First-principles data

* Rh3Pt4Zn2 (space group C2/m, monoclinic): DFT-r2SCAN spontaneous magnetization 0.052 T, P(EF) 12 %
* Na3Cr3TaSe8 (space group R-3m, rhombohedral): DFT-r2SCAN spontaneous magnetization 0.35 T, P(EF) 100 %
* Tl3VBr7 (space group C2, monoclinic): r²SCAN+U+rVV10 spontaneous magnetization 0.036 T, P(EF) 14 %
* K4Ce3ThS8 (space group R-3m): r²SCAN+rVV10 spontaneous magnetization 0.097 T, P(EF) 73 %
* MnCu5 (space group C2/m): DFT-r2SCAN spontaneous magnetization 0.67 T, P(EF) -23 %
* Rb2Pu2O7 (space group Imma, orthorhombic): r²SCAN+U spontaneous magnetization 0.25 T
* Ti6InC (space group R-3, rhombohedral): DFT-r2SCAN spontaneous magnetization 0.072 T, P(EF) 7 %
* Ni5Rh2Ir (space group I4/mmm, tetragonal): DFT-r2SCAN spontaneous magnetization 0.77 T, P(EF) -48 %
* CrMnPtZn (space group F-43m, cubic): DFT-r2SCAN spontaneous magnetization 0.17 T, P(EF) 7 %
* K3Tl3CrBr8 (space group C2/m, monoclinic): r²SCAN+U+rVV10 spontaneous magnetization 0.085 T
* RbLiPuO3 (space group P21/m, monoclinic): DFT-r2SCAN spontaneous magnetization 0.46 T
* LaFe9Al4 (space group I4/mcm, tetragonal): DFT-r2SCAN spontaneous magnetization 1.18 T, P(EF) -23 %